Computed values

compound	symmetry	theory	real relative permittivity (n² − k²) at 633 nm	imaginary permittivity ε″ at 633 nm
Sr2Pd5Ga4	Fmmm	r²SCAN	-7.6	12
BaAg6Se4	I4/mmm	r²SCAN	10	6.7
La₂RhS	Cmcm, orthorhombic	r²SCAN+rVV10	0.31	12
La6CoRh2Pt	R3	r²SCAN	-0.40	18
AgSb4Se7	P-3m1	r²SCAN+rVV10	22	19